1. Y₆PN₂S₃ (C2/m): DFT-r2SCAN E_hull 65 meV/atom, crystal binding energy relative to isolated atoms 5.94 eV/atom, density of states at the Fermi energy 0.28 per eV per atom, unrenormalized Sommerfeld coefficient γ0 7.9 mJ/(mol K²), mass density 4.95 g/cm3
2. Er₆Zn₂₃Ge (Fm3̄m): DFT-r2SCAN E_hull 3 meV/atom, density of states at the Fermi energy 0.35 per eV per atom, unrenormalized Sommerfeld coefficient γ0 24.6 mJ/(mol K²), mass density 8.55 g/cm3
3. LaYNi₂Ge₂ (P3̄m1): DFT-r2SCAN E_hull 26 meV/atom, crystal binding energy relative to isolated atoms 4.96 eV/atom, density of states at the Fermi energy 0.89 per eV per atom, unrenormalized Sommerfeld coefficient γ0 12.60 mJ/(mol K²), mass density 6.83 g/cm3
4. Rh₂IrIn₄ (R3̄m): DFT-r2SCAN E_hull 38 meV/atom, crystal binding energy relative to isolated atoms 4.33 eV/atom, density of states at the Fermi energy 0.47 per eV per atom, unrenormalized Sommerfeld coefficient γ0 7.77 mJ/(mol K²), mass density 11.08 g/cm3, formation energy per atom including spin-orbit coupling -0.381 eV/atom